Calculated properties

Within r²SCAN+rVV10, Ag5SbPON (P-1) is found to have a volume of the unit cell (72 atoms) of 1200 Å³. Within HISS, monoclinic CdHg3Se3Te (Cm) is found to have a unit cell volume of 481.7 Å³, a number of formula units Z of 2 and a volume per atom of 30.10 Å³. orthorhombic Ni2P (Pnma) was studied in PET-OMat-S (machine-learned potential), where its unit cell volume (12 atoms) equals 134.4 Å³. tetragonal Ag2AsCuO4 (I-4) was studied in revPBE0, where its volume of the unit cell equals 237.0 Å³ and its number of formula units Z equals 2. rhombohedral ordered Mg0.5Hg0.5Te (R3m) was studied in DFT (LDA), where its unit cell volume (hexagonal axes, 12 atoms) equals 396.3 Å³. Within DFT (PBE), orthorhombic NiPtV (Imm2) is found to have a unit cell volume (Z = 2) of 78.91 Å³. Within rev-vdW-DF2, orthorhombic OSeSi (Pnma) is found to have a volume of the unit cell (Z = 4) of 244.1 Å³. Within DFT (PBEsol), orthorhombic Al3GaInSb5 (Imm2) is found to have a conventional cell volume of 603.9 Å³, a number of formula units Z of 2 and a volume per atom of 30.20 Å³. Within DFT (r2SCAN), rhombohedral AlAs4B3 (R3m) is found to have a cell volume (hexagonal axes, 24 atoms) of 380.4 Å³. Within DFT (r2SCAN), ZnV7O16 (Pm) is found to have a conventional cell volume of 272.6 Å³ and a number of atoms in the cell of 24. Within DFT (PBEsol), orthorhombic AuCoInNi5 (Immm) is found to have a conventional cell volume of 198.3 Å³ and a number of formula units Z of 2. Within GAM, tetragonal As2MgNa2Zn (P-4m2) is found to have a conventional cell volume of 142.8 Å³ and a number of formula units Z of 1. Within DFT (PBEsol), tetragonal CuFPbSe (P4/nmm) is found to have a cell volume V of 142.7 Å³ and a number of formula units Z of 2. Within SevenNet-l3i5 (machine-learned potential), rhombohedral BiMg2O6Sb (R-3) is found to have a volume of the unit cell (hexagonal axes, 30 atoms) of 406.7 Å³. Within PET-OMat-S (machine-learned potential), cubic BaMgO6SrTe (F-43m) is found to have a cell volume V of 538.2 Å³ and a number of atoms in the cell of 40. Within PET-OMAD-S (machine-learned potential), B2 CuSc (Pm-3m) is found to have a unit cell volume (2 atoms) of 33.06 Å³. tetragonal CoF3Ne (I4/mcm) was studied in r²SCAN+U, where its unit cell volume (Z = 4) equals 226.4 Å³ and its volume per atom equals 11.32 Å³. Within DFT (r2SCAN), Mn2NbSn (P42/mmc) is found to have a volume of the unit cell of 137.8 Å³ and a number of formula units Z of 2. Within optB86b-vdW, HfTaSe (P4/nmm) is found to have a unit-cell volume of 118.7 Å³ and a number of atoms in the cell of 6. Within DFT (r2SCAN), Zr6ZnBi2 (P-62m) is found to have a unit cell volume (Z = 1) of 204.8 Å³ and a volume per atom of 22.76 Å³. Within hybrid DFT (HSE06), CuMg4O5 (Pnnm) is found to have a unit-cell volume of 187.4 Å³ and a number of formula units Z of 2. Within DFT (PBE), cubic Cl6HfTl2 is found to have a unit-cell volume (36 atoms) of 1087 Å³. Within DFT (PBEsol), tetragonal Ir2RhSc (P4/mmm) is found to have a conventional cell volume (4 atoms) of 58.76 Å³ and a volume per atom of 14.69 Å³. cubic TeZn (F-43m) was studied in r²SCAN+rVV10, where its unit cell volume equals 225.9 Å³ and its number of formula units Z equals 4.